r²SCAN+rVV10 predicts that trigonal strontium mercury uranium bromide (SrHgUBr6) (P-31c) has a unit-cell volume of 716.2 Å³, a number of formula units Z of 2 and a volume per atom of 39.79 Å³.
PBEsol predicts that B3InP2As2 (P1) has a unit-cell volume of 123.0 Å³, a number of atoms in the cell of 8 and a volume per atom of 15.38 Å³.
rSCAN predicts that cubic tin telluride (SnTe2) (Fd-3m) has a unit-cell volume (48 atoms) of 1620 Å³.
r2SCAN gives cubic intermetallic MnRhBe2 (Fm-3m) a unit-cell volume of 168.8 Å³ and a number of formula units Z of 4.